Within BLYP, Sr2AuO2Br (space group R-3m) is found to have a cell volume V (hexagonal axes, Z = 3) of 447.0 Å³ and a volume per atom of 24.83 Å³.
Within PBEsol+U, UOS (space group P4/nmm) is found to have a unit-cell volume of 99.05 Å³ and a number of atoms in the cell of 6.
NH4SiBr3 (space group R3c) was studied in r²SCAN+D4, where its unit cell volume (hexagonal axes, Z = 6) equals 1052 Å³ and its volume per atom equals 19.49 Å³.
NbSb (space group P63/mmc) was studied in PBE, where its unit cell volume equals 85.08 Å³ and its number of formula units Z equals 2.
Within PET-MAD-S 1.6+D3(BJ) (machine-learned potential), SrCaZrTiO6 (space group I-4) is found to have a cell volume of 247.5 Å³ and a number of formula units Z of 2.
Within SevenNet-0 (machine-learned potential), fcc Ag is found to have a unit cell volume (4 atoms) of 72.37 Å³.
Within PET-OMat-S+D3(BJ) (machine-learned potential), SiO2 (space group I-4m2) is found to have a conventional cell volume of 636.8 Å³ and a number of atoms in the cell of 30.
Ca3Mg (space group Cmcm) was studied in r2SCAN, where its unit-cell volume (16 atoms) equals 612.5 Å³.
WZrS4 (space group P-3m1) was studied in r²SCAN+D3(BJ), where its volume of the unit cell equals 240.6 Å³, its number of formula units Z equals 2 and its volume per atom equals 20.05 Å³.
Within HSE06, HgSb2O6 (space group P-31m) is found to have a unit cell volume (Z = 1) of 119.5 Å³.
Within r2SCAN, Sr5Mn2N6 (space group C2/c) is found to have a cell volume V of 884.0 Å³ and a number of atoms in the cell of 52.
Within PBEsol, Ga7As6P (space group I-4m2) is found to have a unit-cell volume of 623.6 Å³, a number of formula units Z of 2 and a volume per atom of 22.27 Å³.
NbVNi2 (space group Imma) was studied in PET-OMat-S (machine-learned potential), where its volume of the unit cell equals 214.9 Å³ and its number of atoms in the cell equals 16.
Within SevenNet-l3i5 (machine-learned potential), Y2Ni2Al (space group Immm) is found to have a unit cell volume (Z = 2) of 190.2 Å³.
V7Ge (space group Pm-3) was studied in r2SCAN, where its conventional cell volume equals 106.5 Å³ and its number of atoms in the cell equals 8.
B22P3SeS3 (space group P-3m1) was studied in r2SCAN, where its unit cell volume equals 617.7 Å³ and its number of formula units Z equals 2.